Compound; Space group; Case; Method; Remark; Result
MoPd4 intermetallic; R-3m; -0.75% biaxial strain in the (0001) plane; SevenNet-0 (machine-learned potential); -; "E_strain 1.746 meV/atom; mean biaxial stress (tension positive) -2.482 GPa"
SrCoRhO6 (strontium cobalt rhodium oxide); P1; -; HSE; -; calculated minimum direct energy gap 1.54 eV
α-V2O5; Pmmn; O_{i}; DD-RSH-CAM; further charges may be stable; "ε(0/2-) − Ev 3.59 eV; Ec − ε(0/2-) 0.89 eV"
Nb6RhPd intermetallic; I4/mmm; -; r²SCAN; -; "electric field gradient Vzz at Rh -7.67 ×10²¹ V/m²; EFG asymmetry parameter η at the Rh site 0.00; electric field gradient Vzz at Pd -8.36 ×10²¹ V/m²; EFG asymmetry parameter η at the Pd site 0.00; magnitude of the Pd quadrupole coupling constant 133 MHz; highest Pd NQR frequency 40.0 MHz"
NiPTe; Pmn21; -; r²SCAN; -; density of states at the Fermi energy 0.54 per eV per atom
KHAs2O6; P21/c; -; r²SCAN; -; "electric field gradient Vzz at K 1.33 ×10²¹ V/m²; EFG asymmetry parameter η at the K site 0.80; magnitude of the K quadrupole coupling constant 1.93 MHz; highest K NQR frequency 1.06 MHz; electric field gradient Vzz at H 3.04 ×10²¹ V/m²; EFG asymmetry parameter η at the H site 0.12"
Zr3Fe2Si4 (zirconium iron silicide); C2/m; -; r²SCAN; metallic, and in good metals electrons carry most of the heat; "Pugh's ratio B/G 1.55; P-wave velocity VP 6.80 km/s; transverse sound velocity 4.01 km/s; average speed of sound 4.44 km/s; ΘD 529 K; minimal lattice thermal conductivity (k_min) 1.3 W m-1 K-1"
RuTi2O6 (ruthenium titanium oxide); P312; -0.75% biaxial strain in the (0001) plane; mBEEF; -; "N(E) within ~0.2 eV of EF 0.292 states/eV per atom; degree of spin polarisation around EF -99.09 %; highest spin magnetic moment among all atomic sites 1.349 Bohr magnetons"
PtWSe4 (platinum tungsten selenide); R-3m; 1 + 1 superlattice; vdW-DF3-opt1; -; N(E) within ~0.4 eV of EF 0.335 states/eV per atom
Be2C(111) with a Hf2Ge(112) overlayer; -; -; r2SCAN+rVV10; -; "shortest nearest-neighbor distance across the interface 2.34 Å; potential step due to the interface dipole 0.534 eV"
MgZn7O8 (magnesium zinc oxide); Cm; +1.6% biaxial strain in the (100) plane, other dimensions held; r²SCAN; -; "direction-averaged hole mass mh (harmonic mean) 0.693 m_e; E_strain 5.949 meV/atom; mean biaxial stress (tension positive) 4.926 GPa"
Ca4AgAu3 intermetallic; I4/mmm; -; r²SCAN; -; "ωp 6.07 eV; rms band velocity at the Fermi level 7.00 ×10⁵ m/s; electrical resistivity times electron MFP 10.2 ×10⁻¹⁶ Ω m²; lowest free-carrier plasma energy 5.97 eV; highest plasma frequency ωp in any direction 6.12 eV; ρ × λ (best axis) 9.99 ×10⁻¹⁶ Ω m²"
Ba2MgCuZn2 intermetallic; Ibam; -; r²SCAN; -; "Ba-5d N(EF) per eV per Ba atom 1.20; Cu-3d N(EF) per eV per Cu atom 0.093; Zn-3d N(EF) per eV per Zn atom 0.006"
FeB (iron boride); I41/amd; -; r²SCAN; -; "reflectance (λ = 450 nm) 47 %; reflectance (λ = 550 nm) 48 %; reflectance (λ = 633 nm) 48 %; reflectance (λ = 650 nm) 48 %"
KNpAs2O8; C2/m; -; r2SCAN+U; -; "magnitude of the As quadrupole coupling constant 99.6 MHz; highest As NQR frequency 52.9 MHz"
Ga5AgSe4S4; P-42m; -; r²SCAN; -; "maximum longitudinal piezoelectric modulus e 0.11 C/m2; maximum longitudinal piezoelectric strain constant 2.2 pC/N; maximum shear piezoelectric coefficient d 4.3 pC/N; magnitude of the piezoelectric charge constant under hydrostatic pressure 0.0 pC/N; largest longitudinal piezoelectric voltage constant 25.8 mV m/N; maximum thickness-mode electromechanical coupling coefficient k_t² 0.2 %"
Ac3RuO6(BO3); P63; -; r²SCAN; -; "electric field gradient Vzz at Ac -18.5 ×10²¹ V/m²; EFG asymmetry parameter η at the Ac site 0.30; electric field gradient Vzz at Ru -15.0 ×10²¹ V/m²; EFG asymmetry parameter η at the Ru site 0.26; magnitude of the Ru quadrupole coupling constant 167 MHz; highest Ru NQR frequency 49.3 MHz"
MgZnO2 (magnesium zinc oxide); Pmmn; -; RPA@r2SCAN; doubtful: it includes the strain energy of another functional's geometry; E_form -2.4 eV per atom
YInBr6 (yttrium indium bromide); C2; -; LDA; -; calculated band gap Eg 2.5 eV
Pd2Ge(11-21) with a Ti2AlN(0001) overlayer; -; -; r2SCAN+rVV10; -; "work of separation 4.33 J/m²; shortest nearest-neighbor distance across the interface 2.50 Å; contact potential across the interface -0.05 eV"
CuAu2Zn intermetallic; P4/mmm; -; r²SCAN; -; "⟨V_Bader⟩(Cu) 11.3 Å^3; ⟨V_Bader⟩(Au) 18.9 Å^3; ⟨V_Bader⟩(Zn) 11.0 Å^3"
cubic CsPbF3; Pm-3m; -; r2SCAN shifted to the HSE06 gap; -; "threshold energy for direct absorption of 10 per micrometer 4.70 eV; absorption coefficient at 589 nm from direct transitions 0.00 per μm; ideal solar cell efficiency for a 0.5 μm thick absorber with direct absorption only 0.2 %"
PrCu2Sn2; I4/mmm; -; r2SCAN+rVV10; -; cell volume per atom 21 Å3/atom
Ti2InGe (titanium indium germanide); P4/mmm; -; vdW-DF2; -; "N(E) within ~0.2 eV of EF 0.621 states/eV per atom; mean Fermi velocity ⟨vF⟩ 3.368 10⁵ m/s; c11 147.7 GPa; c12 52.48 GPa; c13 57.32 GPa; c33 147.6 GPa"